DFT results

Within HSE06, K3DySc2O6 (C2/m) (remark: 4f moments left out) is found to have a total spin moment of 0.00 μB per formula unit.
In15AuAg16Te24Se8 (No. 1) was studied in r2SCAN+rVV10 (remark: the magnetic order is undecided), where its total spin moment equals 1.10 μB per formula unit.
Ni3PtFe (No. 63) was studied in r2SCAN (remark: another spin order may be lower), where its total spin moment equals 5.62 μB per formula unit.
Within LDA, SnNiO2Cl2 (No. 25) (remark: another spin order may be lower) is found to have a total spin moment of 2.00 μB per formula unit.
Within PBEsol, Fe4CoPdNi2 (Amm2) (remark: another spin order may be lower) is found to have a total spin moment of 13.6 μB per formula unit.
Within r2SCAN, WTaCsO6 (No. 46) is found to have a total spin moment of 0.00 μB per formula unit.
Within SCAN+rVV10, GaNiPt2 (No. 123) is found to have a total spin moment of 0.91 μB per formula unit.
Within vdW-DF-cx, AuAgBr2Cl2 (No. 15) is found to have a total spin moment of 0.00 μB per formula unit.
Nb7Te12 (C2/m) was studied in r2SCAN+rVV10, where its total spin moment equals 0.00 μB per formula unit.
Within HSE06, Co4ZrMg (No. 216) is found to have a total spin moment of 6.27 μB per formula unit.
sigma-AlNb2 was studied in r2SCAN, where its total spin moment equals 0.00 μB per formula unit.
Within HSE06, ScZn2NaO4 (No. 166) is found to have a total spin moment of 0.00 μB per formula unit.
InSe (No. 58) was studied in r2SCAN, where its total spin moment equals 0.00 μB per formula unit.
Within r2SCAN, ULiN2 (No. 164) is found to have a total spin moment of 0.00 μB per formula unit.
Within LDA, PtCoMn2 (No. 123) is found to have a total spin moment of 8.55 μB per formula unit.
C8H8CuN14O4 (No. 14) was studied in r2SCAN+rVV10, where its total spin moment equals 0.00 μB per formula unit.